Simulation summary

ZnHfF6 [No. 225] by PBE0 => conventional cell volume 524.2 Å³, number of atoms in the cell 32
IrRu3 [No. 166] by PBE => volume of the unit cell (hexagonal axes, 12 atoms) 167.9 Å³
Ge6SiO8 [No. 186] by SevenNet-l3i5 (machine-learned potential) => volume of the unit cell (30 atoms) 512.0 Å³, volume per atom 17.07 Å³
SnZn2HgS4 [No. 111] by LDA => unit cell volume 183.9 Å³, number of formula units Z 1
Rb2O [No. 141] by r2SCAN+rVV10 => volume of the conventional unit cell (Z = 4) 403.0 Å³, volume per atom 33.58 Å³
InGaSSe [No. 160] by PBE+D3(BJ) => unit cell volume (hexagonal axes) 302.5 Å³, number of formula units Z 3
Sr4PbTe4Se [Cm] by MACE-MPA-0 (machine-learned potential) => volume of the unit cell 722.4 Å³, number of formula units Z 2
BaPdTe [No. 63] by PBE0 => conventional cell volume 351.6 Å³, number of atoms in the cell 12
D023 HfAl3 by PET-OMat-S (machine-learned potential) => volume of the unit cell 274.5 Å³, number of formula units Z 4, volume per atom 17.15 Å³
FrUBr6 [R-3m] by r2SCAN+U => unit-cell volume (hexagonal axes, Z = 3) 1032 Å³
CuNiRh2Te2 [No. 115] by r²SCAN => cell volume 97.86 Å³, number of formula units Z 1, volume per atom 16.31 Å³
Ca2CdO3 [No. 164] by LDA => cell volume V (Z = 1) 77.03 Å³, volume per atom 12.84 Å³
ordered SnS1.5Te0.5 [No. 5] by PBEsol => cell volume 359.5 Å³, number of atoms in the cell 12
BaCuScTe3 [No. 63] by r²SCAN => unit-cell volume (Z = 4) 710.2 Å³
BP [P63/mmc] by r²SCAN => unit-cell volume 41.19 Å³, number of formula units Z 2, volume per atom 10.30 Å³
CaMnF2I2 [No. 166] by PET-OMat-S (machine-learned potential) => conventional cell volume (hexagonal axes, Z = 3) 620.5 Å³